Simulation summary

| Crystal | Space group | System | Method | Result |
|---|---|---|---|---|
| Ag<sub>2</sub>InSrZn | Imm2 | - | r²SCAN | states at the Fermi level per eV per atom of its element (Sr 4d) 0.49; states at the Fermi level per eV per atom of its element (Ag 4d) 0.045; states at the Fermi level per eV per atom of its element (Zn 3d) 0.008; states at the Fermi level per eV per atom of its element (In 5s) 0.060; states at the Fermi level per eV per atom of its element (In 5p) 0.80 |
| γ-NOTa | - | - | PBEsol | lowest optical phonon at the zone centre (negative if imaginary) 68.23 cm⁻¹ |
| BaMo<sub>2</sub>O<sub>16</sub>P<sub>4</sub> | P2<sub>1</sub>/c | (10-2) slab, terminated by O (out of 3 O), with 2 O (out of 3 O) and P beneath, from the bulk band edges | HSE06 | surface electron affinity 5.64 eV |
| cubic Laves phase Ir<sub>2</sub>Y | - | - | r²SCAN | reflectance (450 nm) 67 %; reflectance (550 nm) 64 %; reflectance (633 nm) 67 %; reflectance (650 nm) 67 % |
| La3MgAg | Cmcm | - | r²SCAN | net moment 0.10 μB per atom |
| Na2CaHfS4 | P2/m | - | r²SCAN | energy above hull 33 meV/atom; cohesive energy 4.67 eV/atom; density 3.80 g/cm³; formation energy with spin-orbit coupling -1.871 eV/atom |
| CePa2O7 | R-3m | - | r²SCAN | electron density of states mass 19 m_e; effective density of conduction states at 300 K 2.1e+21 per cm³; distance to the next conduction band 0.00 eV; hole mass 4.4 m_e; hole density of states mass 15 m_e; effective density of valence states at 300 K 1.5e+21 per cm³ |
| La<sub>3</sub>O<sub>12</sub>Sb<sub>5</sub> | I-43m | - | r²SCAN | rms displacement along one axis at 298 K (La) 0.084 Å; rms displacement along one axis at 298 K (Sb) 0.085 Å; rms displacement along one axis at 298 K (O) 0.101 Å |